Calculated properties

r2SCAN run on H interstitial at the interface between TiC(111) and 4H-SiC(000-1), incorporated dose: 0.76x10^14 at/cm2 (remark: an idealized interface; this method failed its lab check on Si and Ge) finished: electron barrier change due to interface doping, ΦBn(doped) − ΦBn(clean) = 0.02 eV
r2SCAN run on substitutional Hf on the Ni site at the NiSi(100)/Si(111) interface, incorporated dose: 0.65x10^14 at/cm2 (remark: another sort of site lies lower; an idealized interface; this method failed its lab check) finished: electron barrier change due to interface doping, ΦBn(doped) − ΦBn(clean) = 0.03 eV